Calculated properties

Crystal, Space group, Case, Functional, Remark, Result
orthorhombic SrAuZn2Ga, #44, -, OFR2, -, formation energy -0.4 eV per atom
tetragonal BaMgBiF, #129, missing Bi atom, r²SCAN+rVV10 with HSE06 band edges, -, unpaired electrons (charge +2) 1; unpaired electrons (charge +1) 0.00; unpaired electrons (charge 0) 1
hexagonal Ba3Ir, #193, -, "the bands' velocities (r²SCAN, with PBEsol's spin-orbit correction)", -, "plasma energy in r2SCAN, with any correction for spin-orbit coupling 2.37 eV"
tetragonal SmMnSbO, #129, for T = 300 K, r2SCAN, -, cubic forces at classical thermal displacements percent of harmonic 18; four phonon percent of heat carrying phonons scattering 8; tunnelling percent of conductivity 2
Pd (111) (Fm-3m)/CaO (100) (Fm-3m), -, -, r²SCAN+rVV10 with HSE06 band edges, this method failed a lab check: a barrier's change between two metals on one substrate, electron barrier 2.89 eV; hole barrier 2.42 eV
hexagonal Ni2NbSn, #194, -, r2SCAN, -, plasma frequency 2.77 eV; rms Fermi velocity 2.49 ×10⁵ m/s; resistivity times mean free path 16.6 ×10⁻¹⁶ Ω m²; lowest plasma frequency 2.63 eV; highest plasma frequency 2.84 eV; resistivity times mean free path along best axis 16.0 ×10⁻¹⁶ Ω m²
"amorphous germanium-tellurium-selenium (7 at.% Ge, 31 at.% Te and 62 at.% Se)", -, -, r²SCAN+rVV10, a learned potential made the glass; this method failed its lab check; its conductivities tend to be low, Allen-Feldman thermal conductivity (600 K) 0.135 W/(m K)
triclinic KCu3F6, #1, -, r2SCAN, -, magnetisation 0.18 T; spin polarisation at Fermi level -100 %
orthorhombic BaLa2S4, #62, "(001)-oriented surface, S termination above S and Ba, from the bulk band edges", HSE06, -, surface electron affinity 3.7 eV
hexagonal Ni3RuRh3, #176, -, r2SCAN, -, site moments (Ni) 0.79 μB; site moments (Ru) 0.08 μB; site moments (Rh) 0.31 μB
SrCa2O3, Immm, -, r2SCAN, -, formation energy -3.1 eV per atom
trigonal Zr2O, #164, with the lattice vectors of Ti2O, mBEEF, -, density of states within about 0.2 eV of the Fermi level 0.403 states/eV per atom; mean Fermi velocity 4.380 10⁵ m/s
rhombohedral ordered Hf0.5Ti0.5NiSi, #160, "under biaxial strain of -1.5% in the (0001) plane, other dimensions fixed", LDA, -, calculated smallest direct gap 1.007 eV
tetragonal HfIr4Zn2Sn, #123, -, r2SCAN, -, states at the Fermi level per eV per atom of its element (Hf 5d) 0.12; states at the Fermi level per eV per atom of its element (Ir 5d) 0.27; states at the Fermi level per eV per atom of its element (Zn 3d) 0.009; states at the Fermi level per eV per atom of its element (Sn 5s) 0.035; states at the Fermi level per eV per atom of its element (Sn 5p) 0.091
monoclinic chromium(III) metaphosphate, #9, -, HSE06, -, sizes of the largest moments within atomic spheres (Cr) 2.45 μB
tetragonal ordered LaRh2In0.5Ga1.5, #115, -, r2SCAN, -, mean Bader basin volume (La) 21.5 Å³; mean Bader basin volume (Rh) 21.8 Å³; mean Bader basin volume (In) 19.0 Å³; mean Bader basin volume (Ga) 15.4 Å³
monoclinic Sc8Ni6InSn, #10, -, HSE06, -, calculated band gap 0.0 eV
FeTiAsSe2, P21/m, -, r²SCAN+rVV10, -, largest atomic moment 2.64 μB; magnetisation 0.00 T; size of the spin polarisation at Fermi level 0.00 %; lead of parallel spins over the best other order -108 meV per magnetic atom
monoclinic Fr2PbBi2, #12, -, r²SCAN+rVV10, -, field gradient Vzz (Pb) 11.4 ×10²¹ V/m²; field gradient's asymmetry (Pb) 0.81
Sr2CrO4, Pna21, -, r²SCAN+U, "Some of its fitted couplings may be false, so none of these values can be relied on", Curie temperature 5.1 K; mean field temperature 7.2 K; Curie Weiss temperature 7.2 K; magnon bandwidth 3.7 meV; spin wave stiffness 7.9 meV Å²; exchange stiffness 0.06 pJ/m
trigonal BaLuO6I, #149, +2% (0001) biaxial strain, BLYP, -, volume 18 Å³ per atom
monoclinic GaAl4BAs6, #8, -, PBEsol+D3(BJ), doubtful: it includes the strain energy of another functional's geometry, formation energy -0.2 eV per atom
orthorhombic Fe4CoIr5, #47, -, r²SCAN+SOC, -, "orbital moments (spins along c, Co) 0.083 μB"
trigonal LaAl(PO4)2, #147, for T = 600 K, r2SCAN, -, lattice thermal conductivity within one 100 nm grain (a) 2.2 W/(m K); lattice thermal conductivity within one 100 nm grain (b) 2.2 W/(m K); lattice thermal conductivity within one 100 nm grain (c) 1.5 W/(m K)